When TiTaCrRu (space group P4mm) is calculated with r2SCAN, the intensity reflection coefficient at 450 nm is 58 %, the intensity reflection coefficient at 550 nm is 55 %, the intensity reflection coefficient at 633 nm is 52 % and the intensity reflection coefficient at 650 nm is 52 %.
When LaSnSbO6 (space group P-31m, #162) is calculated with r2SCAN, the mean atomic volume is 14.5 Å³ per atom.